Compound	Symmetry	System	Functional	Remark	Highest Γ-point phonon frequency [cm^-1]
FeNi3Al4	P4/mmm	+1.2% biaxial strain in the (100) plane	PET-OMAD-S (machine-learned potential)	without LO-TO splitting	377
rhombohedral BLaN<sub>2</sub>	R-3m	-0.75% biaxial strain in the (10-10) plane	DFT-r2SCAN	without LO-TO splitting	1714